Formula & Space group & Case & Functional & Remark & Result \\
\hline
hexagonal Rh4SbTe3 & P-6m2 & - & r²SCAN & - & mean atomic volume 19.8 Å3/atom \\
trigonal PdCo2(10-10) surface & P-3m1 & - & r²SCAN & - & surface energy 1.83 J m-2 \\
orthorhombic Ba2Si5N8 & Pmn2_1 & S substituting for N (SN), 2a (0, 0.8, 0.84) & r²SCAN with HSE06 band edges & further charges may be stable & no. of unpaired e⁻ (charge +1) 0.00; no. of unpaired e⁻ (charge 0) 1 \\
triclinic C14H14Fe2O8Se & P-1 & - & r²SCAN+rVV10 & - & oxygen 2p occupation number per atom 4.4; DOS-weighted average of E − E_VBM over occupied O 2p states -5.89 eV; selenium 4p occupation number per atom 4.1; DOS-weighted average of E − E_VBM over occupied Se 4p states -2.33 eV \\
monoclinic C10H13N5O4 & P2_1 & - & r²SCAN+rVV10 & - & carbon 2p occupation number per atom 2.5; DOS-weighted average of E − E_VBM over occupied C 2p states -5.32 eV; hydrogen 1s occupation number per atom 0.6; DOS-weighted average of E − E_VBM over occupied H 1s states -5.35 eV; oxygen 2p occupation number per atom 4.7; DOS-weighted average of E − E_VBM over occupied O 2p states -3.15 eV \\
orthorhombic PbHfGe2O8 & Cmmm & - & PBEsol & - & hole effective mass mh* harmonically averaged over directions 1.569 m_0; modulus of rigidity (Hill average) 94.86 GPa; Hill-averaged Young's modulus 246.3 GPa; ν_VRH 0.298; longitudinal acoustic velocity (polycrystalline average) 6.392 km s⁻¹ \\
Fe14IrGe & Cmmm & - & r²SCAN & - & maximum ρλ over the transport axes 17.0 ×10⁻¹⁶ Ω m²; spin polarization P of the electric current 59 % \\
monoclinic Mo3HfSSe5Te2 & Pm & - & rVV10 & - & mean atomic volume 23.1 Å3/atom \\
tetragonal Pt5HfSi & P4/mmm & - & r²SCAN & - & average QTAIM atomic volume of Hf 11.3 Å³; average QTAIM atomic volume of Pt 18.3 Å³; average QTAIM atomic volume of Si 8.0 Å³ \\
trigonal AlMoGe & P3_212 & - & r²SCAN & - & Al quadrupolar coupling constant CQ (absolute value) 8.34 MHz; maximum aluminum nuclear quadrupole resonance (NQR) frequency 2.47 MHz; electric field gradient (EFG) Vzz at germanium nuclei -5.61 ×10²¹ V/m²; EFG asymmetry parameter η at the Ge site 0.04; Ge quadrupolar coupling constant CQ (absolute value) 26.6 MHz; maximum germanium nuclear quadrupole resonance (NQR) frequency 4.43 MHz \\
orthorhombic La4Ge2N & Cmce & - & r²SCAN & - & Drude plasma frequency 2.21 eV; RMS Fermi velocity 2.97 ×10⁵ m/s; interconnect figure of merit ρλ 32.1 ×10⁻¹⁶ Ω m²; smallest principal plasma frequency 2.00 eV; maximum plasma energy ħω_p 2.42 eV; resistivity–mean free path product along the best axis 25.7 ×10⁻¹⁶ Ω m² \\
monoclinic Cr2NdCsO8 & P2/c & - & r²SCAN shifted to the HSE06 gap & - & index of refraction at 589 nm for light polarized 31° from the c-axis 1.93; n(589 nm) at 24° from the a axis 2.07; refractive index at 589 nm for light polarized along b 2.08 \\
rhombohedral ordered Ca2NCl0.5I0.5 & R-3m & - & r²SCAN+D3(BJ)-ATM & without LO-TO splitting & ω_max(Γ) 499 cm⁻¹ \\
La2Zr2O7 & Fd-3m & holes & HSE06 + SOC & - & maximum power factor divided by relaxation time at room temperature 27 ×10¹⁰ W/(m K² s); maximum power factor divided by relaxation time at 600 K 32 ×10¹⁰ W/(m K² s); maximum power factor divided by relaxation time at 900 K 31 ×10¹⁰ W/(m K² s) \\
triclinic W4Ba11O23 & P1 & - & r²SCAN & - & electron effective mass 3.80 m_0 \\
monoclinic cesium uranyl bromide (Cs2UO2Br4) & P2_1/c & - & r²SCAN+rVV10 & - & m*h,b 4.8 m_0; hole effective mass at 5° from the normal to the ab plane 7.4 m_0; hole effective mass at 5° from the a axis 20 m_0 \\
hexagonal Zr3Y & P6_3/mmc & - & r²SCAN & - & unscreened intraband plasma energy 3.20 eV; smallest eigenvalue of the unscreened plasma frequency tensor 2.61 eV; ħω of the lowest plasmon 15.23 eV; quasi-static Q_LSPR (−ε1/ε2) at 633 nm 0.18; solar absorptivity of the opaque material 38 %; VLT (10 nm film) 19 % \\
Cd2SnPbBi4 & I-4 & - & PBEsol & - & E_f 0.15 eV atom⁻¹ \\
orthorhombic AlGaInSb3(001) surface & Imm2 & Sb-terminated, with Ga, Sb and Al beneath, from the bulk band edges & HSE06 & - & surface EA 4.47 eV \\
monoclinic AgLaCaTe3 & P2_1/m & La on the Ca site (LaCa) & DD-RSH-CAM & - & trap level Et − Ev (0/+1) 1.35 eV; donor ionization energy (0/+1) 0.03 eV \\
rhombohedral In2Mg3S6 & R3 & - & r²SCAN+rVV10 & - & ρ_calc 3.07 g/cm³; decomposition energy (negative if stable) 78 meV per atom; cohesive energy Ec 3.87 eV atom⁻¹ \\
orthorhombic CuRhLa2Ge4 & Amm2 & - & r²SCAN & - & mean atomic volume 20.4 Å3/atom \\
monoclinic Al(OH)2At·2H2O & C2/c & - & r²SCAN+rVV10 & - & mean atomic volume 12.2 Å3/atom \\
MnPd14Sb & P4/mmm & - & r²SCAN & - & nearest-neighbour Mn–Pd distance 2.76 angstrom; minimum Pd–Pd interatomic distance 2.76 angstrom; nearest-neighbour Pd–Sb distance 2.77 angstrom \\